SrLaIr2Ga2 [P-3m1] was studied in PBEsol, where its unit cell volume (Z = 1) equals 133.1 Å³ and its volume per atom equals 22.18 Å³.
Within PBEsol, AlGaInSb<sub>3</sub> [Cc, monoclinic] is found to have a unit cell volume of 734.8 Å³ and a number of atoms in the cell of 24.
Within r2SCAN+rVV10, Al<sub>4</sub>Se<sub>3</sub>S<sub>3</sub> [P1, triclinic] is found to have a unit cell volume of 231.3 Å³ and a number of formula units Z of 1.
Within r2SCAN, MgCd<sub>2</sub>SSe<sub>2</sub> [I-4m2, tetragonal] is found to have a unit cell volume of 321.5 Å³ and a number of atoms in the cell of 12.
Sn<sub>2</sub>PbSrO<sub>6</sub> [P4/nbm, tetragonal] was studied in HSE06, where its unit cell volume (20 atoms) equals 266.8 Å³.
K<sub>4</sub>OBr<sub>2</sub> [I4/mmm, tetragonal] was studied in r2SCAN+rVV10, where its unit cell volume equals 424.9 Å³ and its number of atoms in the cell equals 14.
ZnMgTe<sub>2</sub> [P-31m, trigonal] was studied in r2SCAN, where its unit cell volume equals 301.2 Å³ and its number of formula units Z equals 3.
Within PBE+D3(BJ), zinc silicon nitride (ZnSiN<sub>2</sub>) [P-6m2, hexagonal] is found to have a unit cell volume of 45.97 Å³ and a number of atoms in the cell of 4.
Within PET-OMAD-S (machine-learned potential), MgCd<sub>3</sub>S<sub>3</sub>Se [R3m, rhombohedral] is found to have a unit cell volume (hexagonal axes, 24 atoms) of 599.5 Å³ and a volume per atom of 24.98 Å³.
Within r2SCAN+rVV10, CsCl-type RbBr [Pm-3m] is found to have a unit cell volume (2 atoms) of 67.72 Å³.
Within r2SCAN, HfLi<sub>2</sub>Rb<sub>2</sub>Se<sub>4</sub> [C222, orthorhombic] is found to have a unit cell volume (Z = 2) of 540.5 Å³.
Pt<sub>5</sub>Ni<sub>7</sub> [C2/m, monoclinic] was studied in r2SCAN, where its unit cell volume equals 308.6 Å³, its number of formula units Z equals 2 and its volume per atom equals 12.86 Å³.